DFT results

CaTaVO6 (space group Cm) | r2SCAN+rVV10 | unit cell volume (Z = 2) 230.0 Å³
MnZnSe$_2$ (space group P$\bar{6}$m2) | GGA-PBE | unit cell volume (4 atoms) 96.49 Å³ | volume per atom 24.12 Å³